Calculated properties

| Formula | Symmetry | Functional | Mean distance from Y to its 6 nearest neighbours [Å] |
|---|---|---|---|
| Y2Sc2Sb3Te | Cmmm | r²SCAN | 3.033 |